DFT results

crystal & space group & functional & result \\
\hline
La3Ge2N3O4 & I-4m2 & PET-OMAD-S (machine-learned potential) & cell volume V (Z = 2) 302.1 Å³ \\
SnGeSi8C10 & Pm & PET-MAD-S 1.6+D3(BJ) (machine-learned potential) & cell volume V 219.3 Å³; number of formula units Z 1; volume per atom 10.96 Å³ \\